DFT results

- ordered Sn0.125Si0.875 in P3m1, same cell size and shape as GeSi7: PBEsol density of states within about 0.2 eV of the Fermi energy 0.110 states/eV per atom
- PdTe2 in P-3m1, +2.4% biaxial strain in the (0001) plane: RPBE density of states within about 0.2 eV of the Fermi energy 0.500 states/eV per atom, Fermi velocity averaged over the Fermi surface 5.997 10⁵ m/s, strain energy 9.181 meV per atom, mean biaxial stress (tension positive) 2.375 GPa
- Ga3Rh in Pm-3m, same cell size and shape as RhAl3: WC density of states within about 0.2 eV of the Fermi energy 0.531 states/eV per atom
- HfNbN2 in P-6m2, on the lattice of HfWN2: r2SCAN density of states within about 0.2 eV of the Fermi energy 0.417 states/eV per atom, Fermi velocity averaged over the Fermi surface 3.739 10⁵ m/s, direction-averaged Drude plasma frequency 3.914 eV, in-plane Drude plasma frequency 4.397 eV, unscreened plasma frequency along c 2.699 eV, direction-averaged resistivity scaling figure of merit (ρ0λ) 13.11 10⁻¹⁶ Ω m²
- B20 AlPt in P213, under 2.5 GPa: PBEsol density of states within about 0.2 eV of the Fermi energy 0.204 states/eV per atom, VRH shear modulus G 84.71 GPa, modulus of elasticity (Hill average) 224.7 GPa, elastic stiffness constant C11 337.4 GPa, elastic stiffness constant C12 154.5 GPa, elastic stiffness constant C44 80.51 GPa
- D022 Al3Ta in I4/mmm, under 3 GPa: PBE density of states within about 0.2 eV of the Fermi energy 0.157 states/eV per atom, Fermi velocity averaged over the Fermi surface 3.514 10⁵ m/s
- AgGa in P-6m2: PBEsol (remark: doubtful) density of states within about 0.2 eV of the Fermi energy 0.245 states/eV per atom
- CaGaO in P4/nmm, on the lattice of CaGaN: r²SCAN+D3(BJ) density of states within about 0.2 eV of the Fermi energy 0.244 states/eV per atom
- CMoOTa in P3m1, same cell size and shape as TaMoCN: PBEsol density of states within about 0.2 eV of the Fermi energy 0.511 states/eV per atom, Fermi velocity averaged over the Fermi surface 4.097 10⁵ m/s, unscreened plasma frequency along c 3.220 eV, direction-averaged resistivity scaling figure of merit (ρ0λ) 8.943 10⁻¹⁶ Ω m², in-plane ρλ product 7.100 10⁻¹⁶ Ω m², c-axis resistivity scaling figure of merit (ρ0λ) 18.60 10⁻¹⁶ Ω m²
- AlCNbO in P3m1, same cell size and shape as AlNbCN: vdW-DF-C09 density of states within about 0.2 eV of the Fermi energy 0.184 states/eV per atom, Fermi velocity averaged over the Fermi surface 4.070 10⁵ m/s
- AlNbRhRu in P4mm: LDA density of states within about 0.2 eV of the Fermi energy 0.657 states/eV per atom, Fermi velocity averaged over the Fermi surface 4.046 10⁵ m/s
- Al3Cu2 in P-3m1: PBEsol density of states within about 0.2 eV of the Fermi energy 0.256 states/eV per atom, direction-averaged Drude plasma frequency 6.134 eV, in-plane Drude plasma frequency 6.330 eV, unscreened plasma frequency along c 5.722 eV, direction-averaged resistivity scaling figure of merit (ρ0λ) 13.13 10⁻¹⁶ Ω m², in-plane ρλ product 12.64 10⁻¹⁶ Ω m²